DFT results

Rb3LiCd2F9 in P-3m1 / r2SCAN / resistivity–mean free path product along the worst axis: 239 ×10⁻¹⁶ Ω m² / current spin polarisation P: -100 %
La2Mg4NiAg in Amm2 / r2SCAN / resistivity–mean free path product along the worst axis: 35.7 ×10⁻¹⁶ Ω m²
Sc3RhPt2Ga3 in P-62m / r2SCAN / resistivity–mean free path product along the worst axis: 18.8 ×10⁻¹⁶ Ω m²
TiAlB4 in Immm / r2SCAN / resistivity–mean free path product along the worst axis: 19.9 ×10⁻¹⁶ Ω m²
Bi3O3S in R-3 / r2SCAN / resistivity–mean free path product along the worst axis: 69.5 ×10⁻¹⁶ Ω m²
CrNi5Ir6 in C2/m / r2SCAN / resistivity–mean free path product along the worst axis: 9.66 ×10⁻¹⁶ Ω m² / current spin polarisation P: -21 %
MgCuAg2 in I-4m2 / r2SCAN / resistivity–mean free path product along the worst axis: 8.97 ×10⁻¹⁶ Ω m²
La3In3Al in C2/m / r2SCAN / resistivity–mean free path product along the worst axis: 62.0 ×10⁻¹⁶ Ω m² / current spin polarisation P: 23 %